Calculated properties

Calculations on BaTl2O4 (Cmcm) with DFT (PBEsol) yield a unit cell volume of 435.2 Å³ and a number of atoms in the cell of 28. With PET-OMAD-S (machine-learned potential), we obtain for orthorhombic WVAsP (Pmn2₁, No. 31) a unit cell volume (Z = 2) of 116.2 Å³ and a volume per atom of 14.53 Å³. With DFT (PBEsol), we obtain for trigonal InBN₂ (P3m1, No. 156) a unit cell volume of 41.48 Å³ and a number of atoms in the cell of 4. With r2SCAN+rVV10, we obtain for tetragonal TiTl₄O₄ (P4₂/n, No. 86) a unit cell volume of 378.5 Å³ and a number of atoms in the cell of 18. Calculations on HgTe (F-43m) with DFT (PBEsol) yield a unit cell volume (Z = 4) of 278.1 Å³. With HSE06+D3, we obtain for zircon gadolinium vanadate a unit cell volume of 322.3 Å³ and a number of formula units Z of 4. Calculations on RhCo2 (P-3m1) with DFT (PBE) yield a unit cell volume of 36.84 Å³ and a number of formula units Z of 1. Calculations on trigonal In₈P₇As (P3m1, No. 156) with GFN1-xTB (tight binding) yield a unit cell volume (16 atoms) of 429.2 Å³ and a volume per atom of 26.82 Å³. With DFT (PBEsol), we obtain for monoclinic AuCs₄IBrCl (P2/m, No. 10) a unit cell volume (8 atoms) of 375.1 Å³ and a volume per atom of 46.88 Å³. Calculations on rhombohedral barium chromate(V) (R-3m, No. 166) with SevenNet-0 (machine-learned potential) yield a unit cell volume (hexagonal axes, 39 atoms) of 641.2 Å³ and a volume per atom of 16.44 Å³. Calculations on Bi6Mo2TeO18 (Pc) with r2SCAN meta-GGA yield a unit cell volume (Z = 2) of 737.6 Å³ and a volume per atom of 13.66 Å³. Calculations on Ba3Zn3Bi4 (Pnma) with r2SCAN meta-GGA yield a unit cell volume (Z = 4) of 1320 Å³. With RPBE, we obtain for Mg2Si (Fm-3m) a unit cell volume (12 atoms) of 263.5 Å³. Calculations on In2Ge3Sb2 (Pm) with r2SCAN+rVV10 yield a unit cell volume (56 atoms) of 1651 Å³. With r2SCAN meta-GGA, we obtain for monoclinic Zn₃Ba₂Se₅ (Cm, No. 8) a unit cell volume of 539.6 Å³, a number of formula units Z of 2 and a volume per atom of 26.98 Å³. Calculations on orthorhombic Al₃Pd₆Nb₂Ta (Cmmm, No. 65) with DFT (PBEsol) yield a unit cell volume of 356.4 Å³ and a number of formula units Z of 2. With DFT-LDA, we obtain for rhombohedral AlInSc₂O₆ (R3, No. 146) a unit cell volume (hexagonal axes) of 321.0 Å³, a number of atoms in the cell of 30 and a volume per atom of 10.70 Å³. With DFT (PBEsol), we obtain for Mn2NH (R-3m) a unit cell volume (hexagonal axes) of 88.32 Å³ and a number of atoms in the cell of 12. With DFT (PBEsol), we obtain for rhombohedral YAgK₂I₆ (R3, No. 146) a unit cell volume (hexagonal axes, Z = 3) of 1184 Å³ and a volume per atom of 39.47 Å³. With r2SCAN meta-GGA, we obtain for rhombohedral AlGeSe (R-3m, No. 166) a unit cell volume (hexagonal axes) of 449.6 Å³ and a number of formula units Z of 6. With HSE06 hybrid DFT, we obtain for orthorhombic RhAg₂Sc₃Ge₃ (Amm2, No. 38) a unit cell volume (18 atoms) of 319.9 Å³. Calculations on tetragonal Lu₂NBi (P4/nmm, No. 129) with MACE-MPA-0 (machine-learned potential) yield a unit cell volume of 176.6 Å³ and a number of atoms in the cell of 8. With r2SCAN meta-GGA, we obtain for cubic caesium cadmium chloride a unit cell volume of 145.3 Å³ and a number of formula units Z of 1. With r2SCAN meta-GGA, we obtain for monoclinic TaCu₂LiSe₂S₂ (P2, No. 3) a unit cell volume (8 atoms) of 192.5 Å³ and a volume per atom of 24.06 Å³.